DFT results

LiLa4CoO8 [Cmmm] by r2SCAN+U → Curie-Weiss temperature θ_CW -28 K
C30H28N2O4S4 [P-1, no. 2] by r2SCAN+rVV10 → electron effective mass 3.30 m0
Na(110) on Ti2N(101) (anti-rutile structure) by r2SCAN+rVV10 → work of separation 1.11 J m⁻², W_ad (capped at 2γ_metal) 0.526 J m⁻², Young contact angle θ_Y 0 degrees, interfacial separation 2.26 angstrom
CoNiSn4 intermetallic [P4/mmm, no. 123] by DFT-PBEsol → frequency of the lowest Γ-point optical mode (negative values denote imaginary frequencies) 73.30 1/cm, phonon-limited basal-plane resistivity at 300 K 10.02 μΩ·cm, c-axis ρ_e-ph at 300 K 12.36 μΩ·cm, λ 0.211, 300 K electron mean free path 15.63 nm
ZrTi2In intermetallic [P4/mmm, no. 123] by DFT (r2SCAN) → magnitude of the Ti quadrupole coupling constant 14.8 MHz, Ti NQR frequency ν_NQR (highest line) 3.14 MHz, V_zz at the In nucleus 2.47 ×10²¹ V/m², η_Q(In) 0.00, magnitude of the In quadrupole coupling constant 46.2 MHz, In NQR frequency ν_NQR (highest line) 7.70 MHz
barium zinc germanide (BaZn2Ge2) [I4/mmm, no. 139] by DFT (r2SCAN) → width of the hyperbolic region 0.00 eV, average interband ε₂ between 800 and 2500 nm 22
LS2 (Li2Si2O5) [Pbcn, no. 60] by DFT (r2SCAN) → nearest-neighbour Si–O distance 1.58 angstrom, nearest-neighbour Li–O distance 1.92 angstrom
AlGaS2Se [Cm, no. 8] by hybrid DFT (HSE06) → calculated minimum direct band gap 3.084 eV, reciprocal of the direction-averaged inverse hole effective mass 0.997 m0, G_H 21.89 GPa, Hill-averaged Young's modulus 53.23 GPa, Poisson's ratio (Hill) 0.216, polycrystalline P-wave velocity 4.213 km/s
beta-silver vanadium trioxide [Cm, no. 8] by DFT (r2SCAN) → mean Bader charge on silver atoms 0.79 e, mean Bader charge on vanadium atoms 2.28 e, mean Bader charge on oxygen atoms -1.02 e
alpha-BeCl2 [Ibam] by r2SCAN+rVV10 → Be root mean square displacement (1D RMSD) at 0 K 0.075 angstrom, Cl root mean square displacement (1D RMSD) at 0 K 0.065 angstrom
Mg4SnSe2Te3 [R3m] by hybrid DFT (HSE06) → calculated minimum direct band gap 1.548 eV
HoS [Fm-3m] by isotropic Eliashberg theory in r2SCAN → T_c (iso. Eliashberg, r2SCAN) 3.5 K
barium platinum oxide (Ba2Pt3O8) [C2/m, no. 12] by r2SCAN shifted to the HSE06 gap → long-wavelength refractive index 2.24, ion-clamped dielectric constant 5.01, RI at 589 nm 2.34, static electronic birefringence 0.203, refractive-index anisotropy at 589 nm 0.237, direct absorption edge (α = 1 μm⁻¹) 2.66 eV
Ge2Ni3Pd3Si [P-62m, no. 189] by hybrid DFT (HSE06) → calculated E_g 0.00 eV
cubic Y2O3 [Ia-3], N on O's site next to N on O's site by hybrid DFT (HSE06) (remark: shallow levels aren't counted) → lowest stable net charge -2 e
manganese platinum selenide (MnPt2Se6) [P-31m, no. 162] by hybrid DFT (HSE06) → calculated direct band gap 0.45 eV
Br5Cs2OTa [I4mm, no. 107] by hybrid DFT (HSE06) → V/N 36.3 Å^3/atom
potassium on InGaAs2(001) by r2SCAN with HSE06 band edges (remark: this method failed a lab check: a barrier's change between two contacts on one III–V crystal; this method failed a lab check: a barrier's change between two nitrides or other such compounds on Si or Ge) → n-type Schottky barrier height -0.19 eV, p-type Schottky barrier height 0.71 eV
amorphous alumina–largely disordered Cd3Ca interface, with 2 interfacial O atoms per nm² by r2SCAN with HSE06 band edges (remark: a learned potential made the glass; doubtful) → p-type Schottky barrier height 4.526 eV
yttrium indium sulfide (YInS2) [R-3m, no. 166] by DFT (r2SCAN) → ρ_calc 4.32 g/cm³, energy above the convex hull of competing phases 58 meV/atom, cohesive energy of the solid 4.73 eV atom⁻¹
Nb12InAl3 [Pmmm] by DFT (r2SCAN) → Drude plasma frequency 3.11 eV, rms electron group velocity at E_F 2.21 ×10⁵ m/s, product of resistivity and mean free path 12.6 ×10⁻¹⁶ Ω m², smallest principal plasma frequency 3.06 eV, maximum plasma energy ħω_p 3.17 eV, best-axis ρλ 12.1 ×10⁻¹⁶ Ω m²
Zr3PdCu2Al3 intermetallic [P-62m, no. 189] by DFT (r2SCAN) → average interband ε₂ between 800 and 2500 nm 37
hexagonal titanium diboride, +2.4% equibiaxial strain in (10-10), other strain components zero by DFT-PBEsol → calculated E_g 0.00 eV; vs experiment: unstrained TiB2 (P6/mmm): band gap = 0 eV (a metal, no gap)
Nb3Mn8Ga intermetallic [P3m1, no. 156] by DFT (r2SCAN) → K_0 88 GPa
Zr2CuP2 [P63/mmc] by SCAN+rVV10 → DOS near E_F (about ±0.4 eV) 0.437 states/eV per atom
ScPtSn intermetallic [P-62c, no. 190] by DFT (r2SCAN) → L* (CIELAB colour) 77, CIELAB red-green coordinate a* -1, CIELAB b* 0.00, C* value in CIELAB color space 1
scandium indium selenide (ScIn3Se6) [R3, no. 146] by DFT (r2SCAN) → V/N 25.5 Å^3/atom
zirconium nickel germanide (Zr2Ni6Ge) [P-3m1, no. 164] by DFT (r2SCAN) → formation enthalpy -0.43 eV atom⁻¹
YMg2Zn10 intermetallic [Fmmm, no. 69] by DFT (r2SCAN) → V_zz at the Y nucleus 2.56 ×10²¹ V/m², η_Q(Y) 0.28, V_zz at the Mg nucleus 0.81 ×10²¹ V/m², η_Q(Mg) 0.48, magnitude of the Mg quadrupole coupling constant 3.91 MHz, Mg NQR frequency ν_NQR (highest line) 1.13 MHz
TaRu3 intermetallic [R-3m, no. 166], (10-11) facet, top layer a half layer of Ru, then 2 Ru and TaRu by DFT (r2SCAN) → specific surface energy 2.82 J m⁻²
Sc3SnO [Pm-3m] by DFT (r2SCAN) → density of states at the Fermi level with spin-orbit coupling 1.03 per eV per atom
ScCrPd6 intermetallic [P4/mmm, no. 123], (100) facet, top layer ScCrPd2, then 4 Pd and, on the other side, top layer 4 Pd, then ScCrPd2 by DFT (r2SCAN) → surface energy averaged over both terminations 1.74 J m⁻², mean surface stress (f_xx + f_yy)/2 (tension positive) 1.7 N/m